Calculated properties

Q: What does r2SCAN give for PtAl3Mo4 (Fmm2)?
A: The unit-cell volume is 487.3 Å³ and the number of formula units Z is 4.

Q: What does PET-OMAD-S (machine-learned potential) give for Zr5HfMg3N3 (Cm)?
A: The unit-cell volume is 416.3 Å³ and the number of formula units Z is 2.